Calculated properties

- Li3MgAl2 in P21/m: r²SCAN+rVV10 cell volume (Z = 2) 208.8 Å³, volume per atom 17.40 Å³
- Co₆TaNb in P4/mmm: GGA-PBE unit cell volume 96.22 Å³, number of formula units Z 1
- CdRb₄P₂ in R3̄m: PBEsol+D3(BJ) unit cell volume (hexagonal axes) 772.1 Å³, number of atoms in the cell 21, volume per atom 36.77 Å³
- Zn₂Au₂LaCd in P3̄m1: r²SCAN unit cell volume (6 atoms) 124.3 Å³, volume per atom 20.72 Å³
- CuHo₂S in Cmcm: r²SCAN cell volume V 333.9 Å³, number of atoms in the cell 16
- Sn₅SrBr₁₂ in C2/m: r²SCAN+rVV10 unit cell volume 1232 Å³, number of formula units Z 2, volume per atom 34.23 Å³
- Pt₃Te₅Se in P31m: r²SCAN+rVV10 cell volume V 218.3 Å³, number of atoms in the cell 9
- AgPF4 in Cmmm: GGA-PBEsol unit cell volume 175.9 Å³, number of formula units Z 2
- Au₂Ag₂TeSe in Amm2: PET-OMAD-S (machine-learned potential) (remark: doubtful: it relaxed to a cell whose proportions differ from the given one's by over 8%) conventional cell volume (12 atoms) 273.3 Å³, volume per atom 22.77 Å³
- Ta₅Ti₅P₆ in Amm2: r²SCAN unit cell volume (32 atoms) 465.0 Å³
- NbAlO₄ in P4̄m2: PET-MAD-S 1.6 (machine-learned potential) unit cell volume (6 atoms) 59.24 Å³
- Fe₃N in P6₃22: r²SCAN unit-cell volume 81.27 Å³, number of atoms in the cell 8
- HgCuSe₂ in I4̄2d: r²SCAN unit cell volume (Z = 4) 388.3 Å³, volume per atom 24.27 Å³
- Ca₂Tl₂O₅ in Cmc2₁: HSE cell volume V 507.6 Å³, number of formula units Z 4
- rock-salt NaBr in Fm-3m: LDA cell volume 195.2 Å³, number of atoms in the cell 8
- ReSc₂Si₂ in C2/m: r²SCAN cell volume V 351.6 Å³, number of formula units Z 4
- MnP-type RuP: HSE cell volume (Z = 4) 105.8 Å³
- NbTi₃Si₂ in Cmmm: r²SCAN unit cell volume (Z = 2) 185.6 Å³, volume per atom 15.46 Å³
- AlNbCo₂ in I4/mmm: r²SCAN conventional cell volume (Z = 4) 209.4 Å³, volume per atom 13.09 Å³
- Fe3Ge in Fm-3m: GGA-PBEsol cell volume (16 atoms) 178.9 Å³
- GeSi2N4 in P21/m: MACE-MPA-0 (machine-learned potential) unit cell volume 157.5 Å³, number of formula units Z 2
- MoAlGe in I4mm: PET-OMat-S (machine-learned potential) unit cell volume (6 atoms) 92.04 Å³, volume per atom 15.34 Å³
- Ti₂GeSi₃ in C2: PET-OMat-S (machine-learned potential) unit cell volume 175.8 Å³, number of formula units Z 2
- UIrGa5 in P4/mmm: GGA-PBEsol unit-cell volume (7 atoms) 122.1 Å³
- Mn₄MgGe in Pmc2₁: GGA-PBE volume of the conventional unit cell (Z = 2) 165.2 Å³
- CdPb₄S₅ in I4/m: PET-MAD-S 1.6 (machine-learned potential) cell volume (20 atoms) 510.1 Å³, volume per atom 25.50 Å³
- In₂ZnAg₂S₅ in C222₁: r²SCAN volume of the conventional unit cell (40 atoms) 940.0 Å³
- Rb₂TeO₂F₄ in I4/m: HSE volume of the conventional unit cell 365.1 Å³, number of formula units Z 2, volume per atom 20.28 Å³
- Pb2CdHgSe4 in I-42m: LDA unit cell volume 526.7 Å³, number of formula units Z 2, volume per atom 32.92 Å³
- Nb₃Ra₂CsO₁₀ in P4/mmm: r²SCAN unit cell volume (Z = 1) 257.4 Å³, volume per atom 16.09 Å³
- RuLa₂Ba in R3m: MACE-MPA-0 (machine-learned potential) volume of the conventional unit cell (hexagonal axes) 474.2 Å³, number of formula units Z 3
- Al₂InTlCl₈ in R3̄: r²SCAN+rVV10 unit cell volume (hexagonal axes) 1014 Å³, number of atoms in the cell 36